First-principles data

HSE06 predicts that VNb4Li3O12 (space group P1, triclinic) has a theoretical Eg (one spin channel) of 1.37 eV.

HSE06 predicts that Pm7RhBr12 (space group R-3) (remark: 4f levels left out) has a theoretical Eg (one spin channel) of 0.58 eV.

HSE06 gives Fr4RbHg3F12 (space group Im-3m) a theoretical Eg (one spin channel) of 4.28 eV.

HSE06 predicts that VEuO3Cl (space group P2_1/c, monoclinic) has a theoretical Eg (one spin channel) of 4.87 eV.

HSE06 predicts that Mn2CoS4 (space group Fd-3m, cubic) has a theoretical Eg (one spin channel) of 1.93 eV.

HSE06 predicts that Cr5CuSe8 (space group F-43m, cubic) has a theoretical Eg (one spin channel) of 2.37 eV.

HSE06 predicts that PuCu2Rb3Cl9 (space group C2/m, monoclinic) has a theoretical Eg (one spin channel) of 4.83 eV.